Simulation summary

Task: estimate the r2SCAN+U result for Ni<sub>2</sub>Mn<sub>3</sub>O<sub>8</sub> (C2/m, #12).
Answer: mean linear thermal expansion at 300 K in the full quasi-harmonic approximation by r2SCAN+U 6.6 10⁻⁶/K and share of the positive part of the expansion at 300 K that modes with a negative Grüneisen parameter cancel, by r2SCAN+U 1 %